Simulation summary

formula & symmetry & theory & remark & result \\
\hline
Cr$_{4}$CuGeS$_{8}$ & F$\bar{4}$3m & r²SCAN & - & lattice vibrational free energy at 50 K 44 meV atom⁻¹; lattice vibrational free energy at 100 K 43 meV atom⁻¹; lattice vibrational free energy at 200 K 31 meV atom⁻¹; lattice vibrational free energy at 298 K 9 meV atom⁻¹; lattice vibrational free energy at 600 K -97 meV atom⁻¹; lattice vibrational free energy at 1000 K -297 meV atom⁻¹ \\
Cu2MnAlSe4 & I-42m & r2SCAN with spin–orbit coupling & - & anisotropy constant K 0.098 MJ/m³; magnetic anisotropy ΔE 0.11 meV per magnetic atom; magnetic anisotropy field H$_{K}$ 0.93 T; hardness parameter κ 1.32; upper limit of the energy product 14 kJ/m³; spin magnetization 0.26 T \\
As$_{2}$CaSn & I$\bar{4}$2d & r2SCAN+D3(BJ)-ATM & doubtful & direction-averaged optical dielectric constant 9.450; polarization-averaged long-wavelength refractive index 3.074 \\
AuSn2Se & R-3m & r2SCAN+rVV10 & - & plasma frequency ω$_{p}$ 6.92 eV; Fermi-surface rms average of v$_{F}$ 10.3 ×10⁵ m/s; figure of merit ρ$_{0λ}$ 11.2 ×10⁻¹⁶ Ω m²; min. plasma freq. 6.69 eV; ω$_{p}$,max 7.37 eV; ρλ product along the best axis 9.75 ×10⁻¹⁶ Ω m² \\